DFT results

Sc4BBr6 [Pbam, No. 55] was studied in r2SCAN+rVV10, where its nearest-neighbour Sc–B distance equals 2.35 Å and its nearest-neighbour Sc–Br distance equals 2.71 Å. Within revTPSS, CsCl-type RuGa is found to have a unit-cell parameter a of 2.990 Å. In the lab, it shows a = 3.01 Å (CsCl type). Li3LaY2Te6 [C2/m, No. 12] was studied in r2SCAN+rVV10, where its E_hull equals 14 meV per atom, its cohesive energy of the solid equals 4.28 eV atom⁻¹, its crystal density equals 5.19 g/cc and its SOC-corrected formation energy equals -1.540 eV atom⁻¹. Within HSE06 with spin–orbit coupling, electrons in AuP [Imma] is found to have a thermoelectric power (TEP) at 900 K with doping of 1e+18 per cubic centimetre of -527 μV K⁻¹, a thermoelectric power (TEP) at 900 K with doping of 1e+19 per cubic centimetre of -336 μV K⁻¹ and a thermoelectric power (TEP) at 900 K with doping of 1e+20 per cubic centimetre of -167 μV K⁻¹. The (211) surface of Bi2CdSe4 [Fd-3m] was studied in r²SCAN, where its surface energy equals 0.30 J/m2. Within r2SCAN+rVV10, C12H12FNO3 [P-1, No. 2] is found to have an electron effective mass at 12° from the a axis of 2.4 m0, an electron effective mass at 10° from the b axis of 5.4 m0 and an electron effective mass me* at 3° from the (001) normal of 44 m0. Fe3Pt2 [I4/mmm, No. 139] was studied in r²SCAN, where its atomic volume equals 13.6 Å3/atom. Within HSE06, Sr2SbCl [R-3m] is found to have an E_form of -1.67 eV atom⁻¹. Within r²SCAN, PuRhHg [Cmcm, No. 63] is found to have an electronic density of states N(EF) with SO coupling of 1.18 per eV per atom. Within r²SCAN, LaYRhZn [F-43m] is found to have a real part ε1 of the complex permittivity for 633 nm light of -0.61 and an imaginary dielectric function ε2(633 nm) of 9.2. 88.3SiO2-11.7Al2O3 glass (mol%) was studied in a learned potential, where its density (d) equals 2.275 g/cc, its total atomic number density equals 68.197 atoms/nm³ and its average cation coordination number equals 4.023. Within r²SCAN, SrYSn6 [P4/mmm, No. 123] is found to have an elastic tensor component C11 of 75.4 GPa, an elastic tensor component C12 of 41.3 GPa, an elastic tensor component C13 of 42.1 GPa, an elastic tensor component C33 of 80.5 GPa, an elastic tensor component C44 of 33.7 GPa and an elastic tensor component C66 of 26.9 GPa. Within r2SCAN+rVV10, KCdSb [P4/nmm, No. 129] (evaluated at temperature T = 300 K) is found to have a frequency ω at which the normalized cumulative κL reaches 50% of 32 cm^-1 and a frequency ω at which the normalized cumulative κL reaches 90% of 110 cm^-1. ZnInAl3As4Se [R3m, No. 160] was studied in r²SCAN, where its mean sound velocity (Debye average) equals 3.22 km/s, its fastest elastic wave speed in any crystal direction equals 5.55 km/s, its lowest elastic wave velocity along any direction equals 2.38 km/s, its polycrystalline acoustic impedance equals 23.0 MRayl and its κ_min (Cahill, 300 K) equals 0.68 W m-1 K-1. Within r²SCAN, YMnC2 [P63/mmc, No. 194] is found to have a bare conduction-electron plasma energy Ep of 3.12 eV, a minimum unscreened plasma energy over polarizations of 2.25 eV, a lowest plasmon frequency of 15.38 eV, a total solar absorptance of an opaque surface of 60 %, a visible transmittance T_vis at a film thickness of 10 nm of 48 % and a width of the hyperbolic frequency range of 0.00 eV. Within r2SCAN-L, BaAg2PbSSe3 [Cm, No. 8] is found to have an E_form of -0.73 eV atom⁻¹. The F vacancy in SbO2F [Cc, No. 9] (chemical potential limit: equilibrium with host decomposition phases) was studied in r2SCAN with HSE06 band edges (remark: further charges may be stable), where its formation energy E_f of the defect with charge +1 for a Fermi level at the top of the valence band equals -0.53 eV and its formation energy E_f of the defect with charge -1 for a Fermi level at the top of the valence band equals 5.64 eV. Within HSE06, Na2Cu3Ge4O12 [P-1, No. 2] is found to have a max. abs. magnetic moment per Cu atom (within atomic spheres) of 0.76 μ_B. Within PBEsol, KBaSeCl [P4/mmm] is found to have a low-frequency dielectric constant of 9.8. Within r2SCAN+U, MnTi3Sb2(PO4)6 [P1, No. 1] is found to have an E_hull of 75 meV per atom, a crystal density of 3.45 g/cc and a SOC-corrected formation energy of -2.509 eV atom⁻¹. The neutral S vacancy (next to 3 Al and 1 Ga) in GaAlS3 [Cmc21, No. 36] (30-atom supercell) was studied in DD-RSH-CAM, where its calculated maximum bandgap in the neighbourhood of the Fermi energy equals 3.398 eV and its calculated HOMO-LUMO gap equals 3.398 eV. Within r²SCAN, rhodium(III) sulfide [R-3c, No. 167] is found to have a low-frequency dielectric constant of 21.1. In2S2Te [I41md, No. 109] was studied in r²SCAN, where its ⟨dNN⟩ equals 2.532 Å, its unit-cell parameter a equals 7.622 Å, its unit cell dimension c equals 11.08 Å and its mean bond length between the In site and its 4 nearest neighbours equals 2.576 Å. Fe2CoB2 [Immm, No. 71] was studied in r²SCAN, where its total magnetic moment per atom equals 1.04 μB per atom. Within HSE06, Mg4SnTeSe4 [Cm, No. 8] is found to have a crystal density of 3.736 g/cc, a ⟨dNN⟩ of 2.610 Å, a unit-cell parameter a of 21.89 Å, a b of 4.328 Å, a unit cell dimension c of 6.301 Å and a conventional-cell β of 100.9 deg. L21 VFe2Si (at 7.5 gigapascals) was studied in PBEsol, where its softest optical mode frequency at q = 0 (negative if unstable) equals 264.8 cm^-1. CB electrons in bismuth oxyselenide [I4/mmm, No. 139] was studied in r2SCAN with spin–orbit coupling (remark: The undoped crystal's own electrons and holes change the coefficient by 10 μV/K or more up to 10¹⁸ per cm³ at 600 K and up to 10¹⁹ at 900 K, and the second set's often at heavier doping and lower temperature too. Those values hang on the gap, and on giving electrons and holes the same relaxation time. r2SCAN usually makes a gap too narrow. HSE06 gives these bands a gap of 0.82 eV), where its maximum power factor divided by relaxation time at 300 K equals 4.7 ×10¹⁰ W/(m K² s), its maximum power factor divided by relaxation time at 600 K equals 16 ×10¹⁰ W/(m K² s) and its maximum power factor divided by relaxation time at 900 K equals 31 ×10¹⁰ W/(m K² s). Within r2SCAN+rVV10, MnAl2Te4 [I-4, No. 82] is found to have a manganese electric field gradient (Vzz) of 0.73 ×10²¹ V/m², an electric field gradient asymmetry η at the manganese nucleus of 0.01, a Mn quadrupolar coupling magnitude of 5.86 MHz, a highest zero-field quadrupole resonance frequency of the Mn nuclei of 1.76 MHz, a tellurium electric field gradient (Vzz) of -24.1 ×10²¹ V/m² and an electric field gradient asymmetry η at the tellurium nucleus of 0.68. Sc2SnSiO7 [Cm] (on the lattice of Sc2SnGeO7) was studied in HLE16, where its calculated band gap Eg equals 4.21 eV. the LaIrSi-type BaPtAs (100) surface (top layer Pt, then Ba) was studied in r2SCAN+rVV10, where its E_vac − EF equals 2.92 eV. Within r²SCAN, Sr2BiScO6 [R-3, No. 148] is found to have an E_form of -2.67 eV atom⁻¹. Within r2SCAN+rVV10, a film of PbZrO3(001) on MgAl2O4(100) is found to have a minimum distance across the interface d_min of 1.89 Å.